Calculated properties

Within r2SCAN+rVV10, Cs₃AgSn₂Cl₉ in P3̄m1 is found to have a states at the Fermi level of 0.24 per eV per atom.